Computed values

According to hybrid DFT (HSE06), the (001) surface plane of NbO<sub>6</sub>SbTi (space group P-1) (terminated by half a layer of Sb, with 2 O beneath, from the bulk band edges) has a VBM depth below vacuum of 6.42 eV.
At the DFT (PBEsol) level, the (110) surface plane of F<sub>6</sub>FrMnRb (space group F-43m) (d<sub>slab</sub> = 9.4 Å) shows a VBM depth below vacuum of 6.75 eV.
At the hybrid DFT (HSE06) level, the (001) surface plane of BaCuScTe<sub>3</sub> (space group Cmcm) (terminated by half a layer of BaCuTe, with Te beneath, from the bulk band edges) shows a VBM depth below vacuum of 4.41 eV.
According to r²SCAN+rVV10, the (102) surface plane of BaMgSe<sub>2</sub> (space group Pnma) has a VBM depth below vacuum of 4.14 eV.